First-principles data

LiMg₆AlO₈ in Fm3̄m, (210) surface plane
functional: r2SCAN+rVV10
γ_surf: 1.97 J/m^2

(CO₂)₂(SO₃) in C2, (101̄) surface plane
functional: r2SCAN+rVV10
γ_surf: 0.15 J/m^2

Ca₂Ga₂GeO₇ in P2₁, (100) surface plane
functional: r2SCAN+rVV10
γ_surf: 1.18 J/m^2

ScMoB₂ in Amm2, (010) surface plane, slab thickness = 4.9 Å
functional: hybrid DFT (HSE06)
remark: doubtful: it includes the strain energy of another functional's geometry
γ_surf: 3.42 J/m^2

Re₂Al in I4/mmm, (110) surface plane
functional: DFT-PBEsol
γ_surf: 2.94 J/m^2

MgAg2TiSe4 in I-4, (100) surface, 14.8 Å film
functional: optB86b-vdW
remark: doubtful: it includes the strain energy of another functional's geometry
γ_surf: 0.46 J/m^2

TiNb2Ru6Al3 in Immm, (001) surface, 19.4 Å film
functional: DFT (r2SCAN)
γ_surf: 2.66 J/m^2

MgHfTaN₃ in P6₃mc, (101̄1) surface plane
functional: DFT (r2SCAN)
γ_surf: 2.36 J/m^2

Sc₂SiSe in I4₁/amd, (100) surface plane
functional: r2SCAN+rVV10
γ_surf: 0.89 J/m^2

Sr₂AgIn₃ in Cm, (312̄) surface plane
functional: DFT (r2SCAN)
γ_surf: 0.65 J/m^2

Zn₁₅NiW₈O₃₂ in P1, (11̄0) surface plane
functional: r2SCAN+U
γ_surf: 0.32 J/m^2

RbLiZnO₂ in C2/m, (110) surface plane, slab thickness = 12.7 Å
functional: DFT (r2SCAN)
γ_surf: 0.93 J/m^2

Ru2NbIn in Fm-3m, (111) surface, ending in half a plane of In over Ru
functional: DFT (r2SCAN)
γ_surf: 2.80 J/m^2

BaTi₆O₁₃ in P1̄, (100) surface plane
functional: DFT (r2SCAN)
γ_surf: 0.75 J/m^2

Mn₂Co₄SiAs in I4₁/amd, (102) surface plane
functional: DFT (r2SCAN)
γ_surf: 2.00 J/m^2

Ca₄Cu in C2/m, (201) surface plane
functional: DFT (r2SCAN)
γ_surf: 0.52 J/m^2

LiMgPt₆ in Fm3̄m, (211) surface plane
functional: DFT (r2SCAN)
γ_surf: 1.82 J/m^2

Sr3GeO in Pnma, (001) surface
functional: r2SCAN+rVV10
remark: perhaps lowered by a distortion
γ_surf: 0.75 J/m^2

Sc₃CuGa₂ in P3̄m1, (011̄4) surface plane
functional: DFT (r2SCAN)
γ_surf: 1.35 J/m^2

MgMnTi₂O₆ in R3, (0001) surface plane
functional: DFT (r2SCAN)
γ_surf: 1.05 J/m^2

Zr₄MnRh₃ in P4/mmm, (110) surface plane, slab thickness = 11.4 Å
functional: DFT (r2SCAN)
remark: doubtful
γ_surf: 1.48 J/m^2

Hf₅Ga in Cmmm, (010) surface plane, slab thickness = 6.5 Å
functional: DFT-PBEsol
γ_surf: 2.07 J/m^2

PrRu₂Si₂ in P4/nmm, (102) surface plane
functional: DFT (r2SCAN)
remark: perhaps lowered by a distortion
γ_surf: 1.59 J/m^2

CaNb2O3(PO4)2 in C2/c, (010) surface, ending in 2 O over 2 O
functional: DFT (r2SCAN)
γ_surf: 0.82 J/m^2

SrInNb2O6 in Fm-3m, (100) surface
functional: DFT (r2SCAN)
γ_surf: 0.88 J/m^2

TiMnBe4 in F-43m, (311) surface
functional: DFT (r2SCAN)
γ_surf: 2.69 J/m^2

Ag₂CuSn in Pmmn, (100) surface plane, slab thickness = 9.2 Å
functional: DFT-PBEsol
γ_surf: 0.82 J/m^2

Sc₃Co₂Si₃ in Cmcm, (100) surface plane, Sc₃Co₂Si₃ termination above Sc₃Co₂Si₃
functional: DFT (r2SCAN)
γ_surf: 2.13 J/m^2

Mn4Fe2Ga3 in P-3m1, (01-13) surface
functional: DFT (r2SCAN)
γ_surf: 1.46 J/m^2

Ca₅Si₃ in I4/mcm, (001) surface plane, a half layer of Si termination above 2 Ca
functional: DFT (r2SCAN)
γ_surf: 0.92 J/m^2

La₂Rh₃Cu in R3̄m, (011̄2) surface plane
functional: DFT (r2SCAN)
remark: perhaps lowered by a distortion
γ_surf: 1.28 J/m^2

TaAu2 in I4/mmm, (001) surface
functional: r2SCAN+rVV10
γ_surf: 1.83 J/m^2